Calculated properties

[r2SCAN+rVV10] MoSi2(001) (I4/mmm)/InP(110) (F-43m) interface: minimum distance across the interface d_min = 2.27 Å, interface dipole barrier = 0.07 eV
[r2SCAN+rVV10] Nb3Te4(10-10) (P63/m)/Bi2Te3(0001) (R-3m) interface: minimum distance across the interface d_min = 2.93 Å
[r2SCAN+rVV10] Ba2Nb5O9(001) (P4/mmm)/NbP(001) (I41md) interface: minimum distance across the interface d_min = 2.21 Å
[r2SCAN+rVV10] NbC(100) (Fm-3m)/MgRh2O4(100) (Fd-3m) interface: minimum distance across the interface d_min = 1.86 Å, interface dipole barrier = -1.28 eV
[r2SCAN+rVV10] Fm-3m Au(111) on C2/c Bi2Se3O10(110): minimum distance across the interface d_min = 2.34 Å, interface dipole barrier = 0.23 eV
[r2SCAN+rVV10] Cu3TaSe4(100) (P-43m)/SiO2(001) (I-42d) interface: minimum distance across the interface d_min = 1.80 Å, interface dipole barrier = -1.52 eV
[r2SCAN+rVV10] PtSi(101) (Pnma)/Ag2O3(110) (Fdd2) interface: minimum distance across the interface d_min = 1.61 Å, interface dipole barrier = -1.37 eV
[r2SCAN+rVV10] I41md NbP(001) on Pnnm FeSe2(010): minimum distance across the interface d_min = 2.42 Å
[r2SCAN+rVV10] Be(0001) (P63/mmc)/Si3N4(10-10) (P31c) interface: minimum distance across the interface d_min = 1.58 Å, interface dipole barrier = 0.557 eV
[r2SCAN+rVV10] VN(100) (Fm-3m)/PbBrF(001) (P4/nmm) interface: minimum distance across the interface d_min = 2.86 Å
[r2SCAN+rVV10] I4/mcm Ta5Si3(110) on P212121 ZnO2H2(001): minimum distance across the interface d_min = 1.90 Å, interface dipole barrier = 0.214 eV
[r2SCAN+rVV10] ErSb(100) (Fm-3m)/SiC(100) (F-43m) interface: minimum distance across the interface d_min = 2.20 Å, interface dipole barrier = -2.20 eV